Q: What does r2SCAN meta-GGA give for Pt3Mg2O8 (R3m)?
A: The K0 is 118 GPa.

Task: estimate the r2SCAN meta-GGA result for In8MgLa2 (P4/mmm).
Answer: K0 50 GPa

Task: estimate the DFT (PBEsol) result for Sn4PbTe5 (R-3m).
Answer: K0 47 GPa

Q: What does r2SCAN meta-GGA give for TaHfLuO3 (P-6)?
A: The K0 is 217 GPa.

Q: What does r2SCAN meta-GGA give for ScPt2In (Fm-3m)?
A: The K0 is 158 GPa.

Q: What does DFT (PBEsol) give for Al5AsSb4 (Imm2)?
A: The K0 is 57 GPa.

Q: What does r2SCAN meta-GGA give for AuAg2Mg3 (P4/mmm)?
A: The K0 is 77 GPa.

Q: What does DFT (PBEsol) give for CdCs2F4 (I4/mmm)?
A: The K0 is 37 GPa.

Q: What does r2SCAN meta-GGA give for ordered K0.5Na1.5HfO3 (P63/mcm)?
A: The K0 is 81 GPa.

Task: estimate the r2SCAN meta-GGA result for KYbB4H16 (C2/c).
Answer: K0 6 GPa

Q: What does r²SCAN+U give for FeSr2F7 (P21/c)?
A: The K0 is 80 GPa.

Task: estimate the r2SCAN meta-GGA result for Y2Sc3 (I4/mmm).
Answer: K0 46 GPa

Q: What does r²SCAN+rVV10 give for CuInF6 (C2/m)?
A: The K0 is 56 GPa.

As measured, SnTe (Fm-3m) has a bulk modulus of 42 GPa (rock-salt).
Q: What does r²SCAN+rVV10 give for rock-salt SnTe (Fm-3m)?
A: The K0 is 47 GPa.

Task: estimate the r2SCAN meta-GGA result for Ni3Mg2P (P63/mmc).
Answer: K0 141 GPa

Q: What does r²SCAN+rVV10 give for SnCa2S4 (Cmmm)?
A: The K0 is 48 GPa.